Calculated properties

Crystal	Space group	Case	Functional	Result
AgHg2TlSe2S2	Cm	-	DFT-r2SCAN	lowest ω_opt(Γ) (< 0 if imaginary) 13.63 cm⁻¹
Tl3TmY2Te6	C2/m	-	r2SCAN+rVV10	hole effective mass perpendicular to the ab plane 0.16 mₑ; effective mass of holes in the a direction 0.27 mₑ; hole mass along the b-axis 0.27 mₑ
Ca5As3	P63/mcm	neutral Ca vacancy, site 4d at 1/3 2/3 0, Ca-rich	r2SCAN+rVV10	unrelaxed formation energy E_f 2.84 eV; variation of the total magnetic moment -1.7 Bohr magnetons
Cs2SF6	P-3m1	-	DFT-r2SCAN	average volume per atom 18.4 Å³ per atom
film of Bi2OS2(001) on Si(110), lattice match 4	-	-	r2SCAN+rVV10	work of separation 1.21 J m-2; d_min (film–substrate) 2.12 Å; interface dipole potential step ΔV -0.750 eV
Be2AlGe2N5	P2_1	-	DFT-r2SCAN	energy relative to competing phases 8 meV atom⁻¹
film of Rh(110) on Ni2In3(0001), lattice match 2	-	-	r2SCAN+rVV10	work of separation 3.89 J m-2; d_min (film–substrate) 2.55 Å; contact potential difference 0.161 eV
Ca4Cu3Ag	Pmm2	-	DFT-r2SCAN	bulk resistivity times mean free path along the axis where the product is largest 22.6 ×10⁻¹⁶ Ω m²